First-principles data

r2SCAN+rVV10 gives Rb3Li2PuBr9 [P-3m1, #164] an unsigned on-site spin magnetic moment (Pu, w/ SOC) of 3.81 μB.
r2SCAN meta-GGA predicts that LiCa2IrO6 [P21/c] has an unsigned on-site spin magnetic moment (Ir, w/ SOC) of 0.68 μB and a total spin moment (SOC included) of 1.83 μB per formula unit.
r2SCAN+rVV10 predicts that OsOF5 [Pna21, #33] has an unsigned on-site spin magnetic moment (Os, w/ SOC) of 0.35 μB and a total spin moment (SOC included) of 0.97 μB per formula unit.
r2SCAN+U predicts that BaUTaO6 [P-31c, #163] has an unsigned on-site spin magnetic moment (U, w/ SOC) of 0.83 μB and a total spin moment (SOC included) of 0.93 μB per formula unit.
r2SCAN+U gives AcNiOsO6 [P312, #149] an unsigned on-site spin magnetic moment (Ni, w/ SOC) of 1.65 μB and an unsigned on-site spin magnetic moment (Os, w/ SOC) of 0.38 μB.
r2SCAN meta-GGA predicts that Eu4Cd2TlPb [P4/mmm] has an unsigned on-site spin magnetic moment (Eu, w/ SOC) of 6.88 μB.
r2SCAN meta-GGA predicts that Cd2AuPuO6 [C2/m] has an unsigned on-site spin magnetic moment (Pu, w/ SOC) of 2.43 μB and a total spin moment (SOC included) of 2.86 μB per formula unit.
r2SCAN meta-GGA gives Hf2CoPt [Cmcm, #63] an unsigned on-site spin magnetic moment (Co, w/ SOC) of 1.55 μB.
r2SCAN meta-GGA gives Li2Cu2PuSe4 [C2/m, #12] an unsigned on-site spin magnetic moment (Pu, w/ SOC) of 4.13 μB.
r2SCAN meta-GGA gives KAmO2(CO3) [P63/mmc, #194] an unsigned on-site spin magnetic moment (Am, w/ SOC) of 3.28 μB.
r2SCAN meta-GGA gives LiLa2NpS6 [P21/c, #14] an unsigned on-site spin magnetic moment (Np, w/ SOC) of 2.12 μB.
r2SCAN+rVV10 predicts that KNpTe2 [R-3m, #166] has an unsigned on-site spin magnetic moment (Np, w/ SOC) of 3.72 μB and a total spin moment (SOC included) of 3.88 μB per formula unit.
r2SCAN meta-GGA gives Sc4HfAl5 [P4/mmm, #123] an unsigned on-site spin magnetic moment (Sc, w/ SOC) of 0.25 μB.
r2SCAN meta-GGA predicts that VSb(SeO3)4 [P21/c] has an unsigned on-site spin magnetic moment (V, w/ SOC) of 1.51 μB and a total spin moment (SOC included) of 2.00 μB per formula unit.
r2SCAN meta-GGA predicts that Ni4PtGa [Imma, #74] has an unsigned on-site spin magnetic moment (Pt, w/ SOC) of 0.32 μB and a total spin moment (SOC included) of 2.22 μB per formula unit.
r2SCAN+U gives HgPu2F7 [P-1, #2] an unsigned on-site spin magnetic moment (Pu, w/ SOC) of 3.84 μB and a total spin moment (SOC included) of 8.70 μB per formula unit.
r2SCAN+rVV10 predicts that Na3NpSn2Te6 [C2/m, #12] has an unsigned on-site spin magnetic moment (Np, w/ SOC) of 3.13 μB.
r2SCAN meta-GGA gives Cm2Tl3Pb3 [Pmmm, #47] an abs(ms) on Cm (SOC) of 6.89 μB.
r2SCAN+U+rVV10 predicts that CuFeIBr3 [P1, #1] has an unsigned on-site spin magnetic moment (Fe, w/ SOC) of 3.79 μB.
r2SCAN+U gives Cs2RbPuF6 [Fm-3m, #225] an unsigned on-site spin magnetic moment (Pu, w/ SOC) of 4.20 μB and a total spin moment (SOC included) of 4.86 μB per formula unit.
r2SCAN+U gives Pu4ZrO10 [R-3m, #166] an unsigned on-site spin magnetic moment (Pu, w/ SOC) of 3.47 μB.
r2SCAN meta-GGA predicts that Sc2VPt9 [P4/mmm, #123] has an unsigned on-site spin magnetic moment (V, w/ SOC) of 1.33 μB and a total spin moment (SOC included) of 0.75 μB per formula unit.
r2SCAN meta-GGA predicts that Ta6FeRu [I4/mmm, #139] has an unsigned on-site spin magnetic moment (Fe, w/ SOC) of 1.91 μB and an unsigned on-site spin magnetic moment (Ru, w/ SOC) of 0.18 μB.
r2SCAN meta-GGA gives NiPt4Cu3 [I4/mmm, #139] an unsigned on-site spin magnetic moment (Ni, w/ SOC) of 1.04 μB and an unsigned on-site spin magnetic moment (Pt, w/ SOC) of 0.14 μB.
r2SCAN+U predicts that K3WF8 [Cmc21, #36] has an unsigned on-site spin magnetic moment (W, w/ SOC) of 0.48 μB and a total spin moment (SOC included) of 0.99 μB per formula unit.
r2SCAN+U+rVV10 predicts that Cu2SbBr6 [C2/m, #12] has an unsigned on-site spin magnetic moment (Cu, w/ SOC) of 0.21 μB and a total spin moment (SOC included) of 0.94 μB per formula unit.
r2SCAN meta-GGA gives Mn6CoPt [P4/mmm, #123] an unsigned on-site spin magnetic moment (Co, w/ SOC) of 1.14 μB and a total spin moment (SOC included) of 7.11 μB per formula unit.
r2SCAN+rVV10 predicts that Eu2YbAsCl3 [P4/mmm, #123] has an unsigned on-site spin magnetic moment (Eu, w/ SOC) of 6.78 μB and a total spin moment (SOC included) of 14.00 μB per formula unit.
r2SCAN+U predicts that AcNbVO6 [C2, #5] has an unsigned on-site spin magnetic moment (V, w/ SOC) of 0.79 μB and a total spin moment (SOC included) of 1.00 μB per formula unit.
r2SCAN meta-GGA gives Y2NiIr3Ge4 [P-4m2, #115] an unsigned on-site spin magnetic moment (Ni, w/ SOC) of 0.39 μB and a total spin moment (SOC included) of 0.52 μB per formula unit.
r2SCAN meta-GGA gives Mg2MnReN4 [I-42m, #121] an unsigned on-site spin magnetic moment (Mn, w/ SOC) of 3.65 μB, an unsigned on-site spin magnetic moment (Re, w/ SOC) of 0.18 μB and a total spin moment (SOC included) of 4.03 μB per formula unit.
r2SCAN meta-GGA gives PaCoPN [P4/nmm, #129] an unsigned on-site spin magnetic moment (Co, w/ SOC) of 0.73 μB and a total spin moment (SOC included) of 0.62 μB per formula unit.